Computed values

Mn2Au3Si (P21/m) / r2SCAN / unit cell volume (Z = 2): 196.9 Å³ / volume per atom: 16.41 Å³
Ba2Si3 (Imm2) / PBE / unit cell volume (10 atoms): 307.1 Å³ / volume per atom: 30.71 Å³
KNaAgPS4 (I-4) / r2SCAN / conventional cell volume: 380.3 Å³ / number of atoms in the cell: 16
ordered Mg0.2Cd0.8Te (R3m) / LDA / unit cell volume (hexagonal axes, 30 atoms): 1004 Å³